{"formula": "In2SnTe4", "sg": "I-4, No. 82", "xc": "r2SCAN and r2SCAN+rVV10", "clamped-ion dielectric permittivity ε(∞)": 13.9, "ionic part of the relative permittivity": 16.7, "index of refraction (n)": 3.72, "birefringence": 0.669, "below-gap reflectance": 0.333, "electronic part of the polarisability (αel) [Å³ per formula unit]": 47.9}
{"formula": "Ti2VO6", "sg": "P4_2/mnm, No. 136", "xc": "r2SCAN+U and HSE06", "remark": "has imaginary modes", "clamped-ion dielectric permittivity ε(∞)": 6.53, "index of refraction (n)": 2.55, "birefringence": 0.108, "below-gap reflectance": 0.191, "electronic part of the polarisability (αel) [Å³ per formula unit]": 14.3, "maximum polar-mode LO frequency ωLO [cm⁻¹]": 856}
{"formula": "Y2(CN2)3", "sg": "R-3c, No. 167", "xc": "HSE06", "clamped-ion dielectric permittivity ε(∞)": 3.35, "index of refraction (n)": 1.83, "birefringence": 0.509, "below-gap reflectance": 0.086, "electronic part of the polarisability (αel) [Å³ per formula unit]": 18.8}
{"formula": "BSe", "sg": "P-3m1, No. 164", "xc": "r2SCAN and r2SCAN+rVV10", "clamped-ion dielectric permittivity ε(∞)": 6.72, "ionic part of the relative permittivity": 0.41, "index of refraction (n)": 2.59, "birefringence": 0.736, "below-gap reflectance": 0.196, "electronic part of the polarisability (αel) [Å³ per formula unit]": 5.15}
{"formula": "BaZn3ScGaO7", "sg": "P6_3mc, No. 186", "xc": "HSE06", "clamped-ion dielectric permittivity ε(∞)": 3.66, "index of refraction (n)": 1.91, "birefringence": 0.001, "below-gap reflectance": 0.098, "electronic part of the polarisability (αel) [Å³ per formula unit]": 18.8}
{"formula": "MgCrO(PO4)", "sg": "C2/c", "xc": "r2SCAN+U and HSE06", "remark": "has imaginary modes", "clamped-ion dielectric permittivity ε(∞)": 3.18, "index of refraction (n)": 1.78, "birefringence": 0.151, "below-gap reflectance": 0.079, "electronic part of the polarisability (αel) [Å³ per formula unit]": 8.97, "maximum polar-mode LO frequency ωLO [cm⁻¹]": 1149}
{"formula": "BaSi2S5", "sg": "Fd-3m, No. 227", "xc": "HSE06", "clamped-ion dielectric permittivity ε(∞)": 4.26, "index of refraction (n)": 2.06, "birefringence": 0.000, "below-gap reflectance": 0.121, "electronic part of the polarisability (αel) [Å³ per formula unit]": 24.7}
{"formula": "Gd2GeO5", "sg": "Pnma, No. 62", "xc": "r2SCAN and HSE06", "clamped-ion dielectric permittivity ε(∞)": 3.66, "ionic part of the relative permittivity": 10.6, "index of refraction (n)": 1.91, "birefringence": 0.034, "below-gap reflectance": 0.098, "electronic part of the polarisability (αel) [Å³ per formula unit]": 12.2, "experiment": "Gd2GeO5 (P21/c): refractive index 1.941"}
{"formula": "Ag3O2(CO3)2", "sg": "P2_1/c, No. 14", "xc": "PBEsol+U", "clamped-ion dielectric permittivity ε(∞)": 13.3, "index of refraction (n)": 3.64, "birefringence": 1.654, "below-gap reflectance": 0.324, "electronic part of the polarisability (αel) [Å³ per formula unit]": 33.8, "maximum polar-mode LO frequency ωLO [cm⁻¹]": 1486}
{"formula": "LaCO", "sg": "C2/m", "xc": "r2SCAN", "clamped-ion dielectric permittivity ε(∞)": 4.34, "ionic part of the relative permittivity": 9.92, "index of refraction (n)": 2.08, "birefringence": 0.136, "below-gap reflectance": 0.123, "electronic part of the polarisability (αel) [Å³ per formula unit]": 6.53}
{"formula": "Ca4AsPO", "sg": "I4mm, No. 107", "xc": "HSE06", "clamped-ion dielectric permittivity ε(∞)": 6.45, "index of refraction (n)": 2.54, "birefringence": 0.078, "below-gap reflectance": 0.189, "electronic part of the polarisability (αel) [Å³ per formula unit]": 23.9}
{"formula": "BaSi7N10", "sg": "Pc", "xc": "HSE06", "clamped-ion dielectric permittivity ε(∞)": 3.98, "index of refraction (n)": 1.99, "birefringence": 0.015, "below-gap reflectance": 0.110, "electronic part of the polarisability (αel) [Å³ per formula unit]": 25.4}
{"formula": "Ag2SiF8", "sg": "C2/m, No. 12", "xc": "r2SCAN and HSE06", "clamped-ion dielectric permittivity ε(∞)": 2.71, "ionic part of the relative permittivity": 3.83, "index of refraction (n)": 1.65, "birefringence": 0.277, "below-gap reflectance": 0.060, "electronic part of the polarisability (αel) [Å³ per formula unit]": 12.1}
{"formula": "InTa(PO4)2", "sg": "C2/m, No. 12", "xc": "HSE06", "clamped-ion dielectric permittivity ε(∞)": 3.11, "index of refraction (n)": 1.76, "birefringence": 0.016, "below-gap reflectance": 0.076, "electronic part of the polarisability (αel) [Å³ per formula unit]": 18.7}
{"formula": "SrZnF4", "sg": "I41/a", "xc": "r2SCAN", "clamped-ion dielectric permittivity ε(∞)": 2.22, "ionic part of the relative permittivity": 8.19, "index of refraction (n)": 1.49, "birefringence": 0.005, "below-gap reflectance": 0.039, "electronic part of the polarisability (αel) [Å³ per formula unit]": 5.94, "experiment": "refractive index 1.455 (at 589 nm, mean index of uniaxial crystal)"}
{"formula": "Ag2IrF6", "sg": "C2/m", "xc": "PBEsol+U", "remark": "has imaginary modes", "clamped-ion dielectric permittivity ε(∞)": 4.69, "index of refraction (n)": 2.16, "birefringence": 0.193, "below-gap reflectance": 0.135, "electronic part of the polarisability (αel) [Å³ per formula unit]": 17.3, "maximum polar-mode LO frequency ωLO [cm⁻¹]": 584}
{"formula": "Mg2TiO4", "sg": "Pbam", "xc": "r2SCAN", "clamped-ion dielectric permittivity ε(∞)": 4.13, "index of refraction (n)": 2.03, "birefringence": 0.276, "below-gap reflectance": 0.116, "electronic part of the polarisability (αel) [Å³ per formula unit]": 8.70, "maximum polar-mode LO frequency ωLO [cm⁻¹]": 763, "experiment": "Mg2TiO4 (cubic, Fd-3m): refractive index 1.959 (at 589 nm)"}
{"formula": "NiRuF6", "sg": "R-3, No. 148", "xc": "HSE06", "clamped-ion dielectric permittivity ε(∞)": 2.85, "index of refraction (n)": 1.69, "birefringence": 0.036, "below-gap reflectance": 0.066, "electronic part of the polarisability (αel) [Å³ per formula unit]": 8.81}
{"formula": "B1 RbF", "xc": "r2SCAN", "clamped-ion dielectric permittivity ε(∞)": 2.04, "ionic part of the relative permittivity": 4.06, "index of refraction (n)": 1.43, "birefringence": 0.000, "below-gap reflectance": 0.031, "electronic part of the polarisability (αel) [Å³ per formula unit]": 2.75, "experiment": "electronic permittivity 2 (from n squared), refractive index 1.398 (NaCl type, at 589 nm, 291 K)"}
{"formula": "Ag3Mg2SbO6", "sg": "P3_112, No. 151", "xc": "r2SCAN", "clamped-ion dielectric permittivity ε(∞)": 4.93, "ionic part of the relative permittivity": 3.46, "index of refraction (n)": 2.22, "birefringence": 0.052, "below-gap reflectance": 0.144, "electronic part of the polarisability (αel) [Å³ per formula unit]": 21.0}
{"formula": "SiS2", "sg": "P2_1/c, No. 14", "xc": "r2SCAN and r2SCAN+rVV10", "clamped-ion dielectric permittivity ε(∞)": 4.36, "ionic part of the relative permittivity": 1.33, "index of refraction (n)": 2.09, "birefringence": 0.269, "below-gap reflectance": 0.124, "electronic part of the polarisability (αel) [Å³ per formula unit]": 8.66}
{"formula": "CsHg2Br5", "sg": "P2_1/m, No. 11", "xc": "r2SCAN and r2SCAN+rVV10", "clamped-ion dielectric permittivity ε(∞)": 3.91, "ionic part of the relative permittivity": 11.5, "index of refraction (n)": 1.98, "birefringence": 0.217, "below-gap reflectance": 0.108, "electronic part of the polarisability (αel) [Å³ per formula unit]": 31.7}
{"formula": "CrSbS4", "sg": "C2/m, No. 12", "xc": "HSE06", "clamped-ion dielectric permittivity ε(∞)": 7.64, "index of refraction (n)": 2.76, "birefringence": 0.777, "below-gap reflectance": 0.220, "electronic part of the polarisability (αel) [Å³ per formula unit]": 20.8}
{"formula": "RbBa4Sb3O", "sg": "I4/mcm, No. 140", "xc": "r2SCAN and r2SCAN+rVV10", "clamped-ion dielectric permittivity ε(∞)": 6.93, "ionic part of the relative permittivity": 7.67, "index of refraction (n)": 2.63, "birefringence": 0.037, "below-gap reflectance": 0.202, "electronic part of the polarisability (αel) [Å³ per formula unit]": 52.3}
{"formula": "Ca3SbP", "sg": "Pnma, No. 62", "xc": "r2SCAN and r2SCAN+rVV10", "clamped-ion dielectric permittivity ε(∞)": 7.70, "ionic part of the relative permittivity": 11.3, "index of refraction (n)": 2.77, "birefringence": 0.062, "below-gap reflectance": 0.221, "electronic part of the polarisability (αel) [Å³ per formula unit]": 25.0}
{"formula": "BiTiF7", "sg": "P2_1, No. 4", "xc": "r2SCAN", "clamped-ion dielectric permittivity ε(∞)": 2.83, "lowest zone-centre optical mode frequency [cm⁻¹]": 55, "maximum zone-center phonon frequency with LO-TO splitting [cm⁻¹]": 703, "mean polar phonon frequency [cm⁻¹]": 107}
{"formula": "La2HfTiO7", "sg": "Ima2, No. 46", "xc": "r2SCAN", "clamped-ion dielectric permittivity ε(∞)": 4.73, "lowest zone-centre optical mode frequency [cm⁻¹]": 5, "maximum zone-center phonon frequency with LO-TO splitting [cm⁻¹]": 764, "mean polar phonon frequency [cm⁻¹]": 149}
{"formula": "Bi12MnO20", "sg": "C2", "xc": "r2SCAN+U and PBEsol+U", "clamped-ion dielectric permittivity ε(∞)": 6.57, "ionic part of the relative permittivity": 36.0, "index of refraction (n)": 2.56, "birefringence": 0.064, "below-gap reflectance": 0.192, "electronic part of the polarisability (αel) [Å³ per formula unit]": 82.5}
{"formula": "defect chalcopyrite CdAl2Te4", "sg": "I-4", "xc": "HSE06", "clamped-ion dielectric permittivity ε(∞)": 6.97, "index of refraction (n)": 2.64, "birefringence": 0.002, "below-gap reflectance": 0.203, "electronic part of the polarisability (αel) [Å³ per formula unit]": 35.9}
{"formula": "Na3Gd(CO3)3", "sg": "Ama2, No. 40", "xc": "HSE06", "clamped-ion dielectric permittivity ε(∞)": 2.46, "index of refraction (n)": 1.57, "birefringence": 0.045, "below-gap reflectance": 0.049, "electronic part of the polarisability (αel) [Å³ per formula unit]": 15.0}
{"formula": "BiGa2AlO6", "sg": "C2/c", "xc": "r2SCAN", "remark": "has imaginary modes", "clamped-ion dielectric permittivity ε(∞)": 3.85, "ionic part of the relative permittivity": 19.6, "index of refraction (n)": 1.96, "birefringence": 0.087, "below-gap reflectance": 0.105, "electronic part of the polarisability (αel) [Å³ per formula unit]": 15.7}
{"formula": "MgCdZn2O4", "sg": "I-42m, No. 121", "xc": "HSE06", "clamped-ion dielectric permittivity ε(∞)": 3.67, "index of refraction (n)": 1.92, "birefringence": 0.007, "below-gap reflectance": 0.099, "electronic part of the polarisability (αel) [Å³ per formula unit]": 11.5}